Simulation summary

r²SCAN+SOC gives Ta2VB4 in No. 71 an energy of formation of -0.8 eV per atom.

r2SCAN meta-GGA predicts that Ti2MnCo in No. 123 has an energy of formation of -0.3 eV per atom.

r2SCAN meta-GGA predicts that fluorite europous fluoride has an energy of formation of -4.1 eV per atom. In the lab, it shows a formation enthalpy of -1188 kJ/mol.

r²SCAN+SOC gives CaAuBi2 in No. 129 an energy of formation of -0.5 eV per atom.

PET-OMAD-S (machine-learned potential) gives MgPb2S3 in No. 156 an energy of formation of -0.7 eV per atom.

MS1 predicts that BaLaZn2Si2 in No. 164 (remark: doubtful: it includes the strain energy of another functional's geometry) has an energy of formation of -0.5 eV per atom.

r2SCAN meta-GGA gives GeMoO4 in Cmmm an energy of formation of -1.9 eV per atom.

RPBE gives skutterudite rhodium triarsenide an energy of formation of -0.4 eV per atom.

r2SCAN meta-GGA gives Hf2Ir6H in No. 225 an energy of formation of -0.7 eV per atom.

r²SCAN+U predicts that K2CeReO6 in No. 99 has an energy of formation of -2.5 eV per atom.

r2SCAN meta-GGA gives CsCl-type TaMo an energy of formation of -0.2 eV per atom.

BEEF-vdW gives TaWN2 in No. 36 (remark: doubtful: it includes the strain energy of another functional's geometry) an energy of formation of -0.5 eV per atom.

r2SCAN meta-GGA gives Sc2TiRh3 in No. 65 an energy of formation of -1.0 eV per atom.

DFT (PBEsol) predicts that Zr4Ti4Ag3Hg in No. 107 has an energy of formation of -0.1 eV per atom.

PET-OMAD-S (machine-learned potential) gives Y2VIrRh2 in No. 12 an energy of formation of -0.7 eV per atom.

r2SCAN meta-GGA predicts that Y12Fe6Ge in No. 204 has an energy of formation of 0.0 eV per atom.

SevenNet-0 (machine-learned potential) gives Ni2PdSi2 in P4/mbm an energy of formation of -0.5 eV per atom.

DFT (PBEsol) predicts that TlAlO2 in No. 46 has an energy of formation of -2.2 eV per atom.

SCAN gives ZrFeRhGa in No. 216 an energy of formation of -0.6 eV per atom.

HSE06 hybrid DFT predicts that MgZn2N2 in Pmma has an energy of formation of -0.2 eV per atom.

r2SCAN meta-GGA gives Y3SiN in Cmcm an energy of formation of -1.1 eV per atom.

r2SCAN meta-GGA gives MnScN2 in No. 14 an energy of formation of -1.4 eV per atom.

DFT (PBEsol) gives Sn2Pb2SSeTe2 in No. 160 an energy of formation of -0.4 eV per atom.

r²SCAN+rVV10 gives SnNbSe4 in No. 149 an energy of formation of -0.7 eV per atom.